Simulation summary

CuMnCr4S8 (space group F-43m) / r2SCAN meta-GGA / average on-site force constant of Cu 77 N/m / average on-site force constant of Mn 136 N/m / average on-site force constant of Cr 171 N/m / average on-site force constant of S 145 N/m